Calculated properties

r²SCAN+rVV10 with HSE06 band edges gives C11b TaNi2(110) on top of cubic C(111) (remark: this method failed a lab check: a barrier's change between two metals on one substrate) a Schottky barrier to the conduction band of 4.54 eV and a Schottky barrier to the valence band of 0.766 eV. r²SCAN predicts that MgGaON in Pca21 has a 2p orbital population per N atom (occupied states) of 4.4 and a DOS-weighted average of E − E_VBM over occupied N 2p states of -1.92 eV. r²SCAN gives the Mg-Nb-Ir compound Mg3NbIr4 in P4/mmm a 11 component of the elastic stiffness tensor in Voigt notation of 343 GPa, a 12 component of the elastic stiffness tensor in Voigt notation of 94.5 GPa, a 13 component of the elastic stiffness tensor in Voigt notation of 135 GPa, a 33 component of the elastic stiffness tensor in Voigt notation of 280 GPa, a 44 component of the elastic stiffness tensor in Voigt notation of 108 GPa and a 66 component of the elastic stiffness tensor in Voigt notation of 85.1 GPa. r²SCAN+SOC gives Hf2GaC (hafnium gallium carbide) in R3m (remark: doubtful: it includes the strain energy of another functional's geometry) a heat of formation of -0.84 eV/atom. r²SCAN+rVV10 and r²SCAN gives BiSnBS4 in P21 a 11 component of the elastic stiffness tensor in Voigt notation of 37.5 GPa, a 12 component of the elastic stiffness tensor in Voigt notation of 3.7 GPa, a 13 component of the elastic stiffness tensor in Voigt notation of 12.8 GPa, a 22 component of the elastic stiffness tensor in Voigt notation of 105 GPa, a 23 component of the elastic stiffness tensor in Voigt notation of 3.4 GPa and a 33 component of the elastic stiffness tensor in Voigt notation of 41.8 GPa. PBEsol gives Mn4Fe2Pb3Ge3 (manganese iron lead germanide) in Pmma (SL with (m, n) = (2, 2)) an atomic volume of 16.7 Å^3/atom. r²SCAN + SOC gives W2Mn2Fe2GaAl in P-4m2 a magnetic anisotropy energy density of -2.31 MJ/m³ and a magnetocrystalline energy of -0.38 meV per magnetic atom. r²SCAN gives NiCu5Sn2 in Amm2 an atomic volume of 13.7 Å^3/atom.